crystal; symmetry; functional; remark; result
RuMnS4; Cmmm, No. 65; GGA-PBE; not the ground state; magnetic moment 2.15 μB/formula unit
ilmenite NiTiO3; R-3, No. 148; PBE+U; -; total magnetic moment 0.00 μB/formula unit
ThCoGe3; I4mm; r²SCAN; -; total spin moment 0.00 μB per formula unit
La2PtSi2; Immm, No. 71; r²SCAN; -; total magnetic moment 0.00 μB per formula unit
Cr4ZnSnC2; P-6m2, No. 187; GGA-PBEsol; another spin order may be lower; net magnetic moment 1.27 μB per formula unit
Sr2CaNpO6; P2_1/c, No. 14; r2SCAN+U; -; total magnetic moment per formula unit 1.0 μB
Mn2FeNi; Cmmm, No. 65; r2SCAN-L; another spin order may be lower; magnetic moment per formula unit 3.10 μB
ScIrO4; P2/c, No. 13; r²SCAN; -; net moment 0.00 μB/formula unit
NbMnGa; P6_3/mmc, No. 194; GGA-PBEsol; another spin order may be lower; total magnetization per formula unit 2.04 Bohr magnetons
RhNi2; P-3m1, No. 164; LDA; another spin order may be lower; magnetic moment 1.40 μB per formula unit
BeW2N4; R3m, No. 160; r²SCAN; -; magnetic moment per formula unit 0.00 μB
LiAcBi; P-6m2, No. 187; r2SCAN+rVV10; -; magnetic moment per formula unit 0.92 μB